Computed values

Within r²SCAN, Sc<sub>4</sub>NiIr<sub>2</sub>Zn (space group #166) is found to have an average Bader volume of Sc of 10.3 Å3, an average Bader volume of Ni of 18.2 Å3, an average Bader volume of Ir of 28.3 Å3 and an average Bader volume of Zn of 17.9 Å3. Ti<sub>4</sub>Ru<sub>3</sub>Rh (space group #47) was studied in r²SCAN, where its Ti-3d N(E<sub>F</sub>) per eV per Ti atom equals 0.44, its Ru-4d N(E<sub>F</sub>) per eV per Ru atom equals 0.16 and its Rh-4d N(E<sub>F</sub>) per eV per Rh atom equals 0.43. Within r2SCAN shifted to the HSE06 gap + SOC, PbGa<sub>2</sub>I<sub>2</sub>Br<sub>2</sub> (space group #12) is found to have a computed blueshift of the absorption onset from the bandgap of 0.06 eV, a direct optical absorption onset E<sub>onset</sub> at 10 μm⁻¹ of 2.68 eV, a direct absorption coefficient at 589 nm of 0.00 per μm and a photovoltaic efficiency limit of a 0.5 μm film from direct optical transitions of 12.1 %. Within r2SCAN+rVV10, barium thiosilicate (space group #11) is found to have a high-frequency edge of the phonon DOS of 564 cm-1, a zone-center wavenumber ν<sub>LO</sub> of the highest longitudinal mode of 564 cm-1, an average phonon frequency ⟨ω⟩ of 211 cm-1, a Debye temperature from the mean phonon frequency of 405 K, a max. phononic bandgap width of 105 cm-1 and a zero-point energy (ZPE) of 39.2 meV/atom. Within r²SCAN, Hf<sub>12</sub>Al<sub>3</sub>Sn (space group #123) is found to have a formation enthalpy of -0.25 eV atom⁻¹. Li<sub>6</sub>NiFe(CO<sub>3</sub>)<sub>2</sub>(PO<sub>4</sub>)<sub>2</sub> (space group #6) was studied in r2SCAN+U, where its conduction-band effective mass along a equals 32 m₀. KGaSi (space group P-6m2) was studied in GAM, where its formation enthalpy equals 0.00 eV atom⁻¹. BaEu<sub>2</sub>CoO<sub>5</sub> (space group #71) was studied in r2SCAN+U, where its total magnetic moment per atom equals 1.67 μ_B/atom.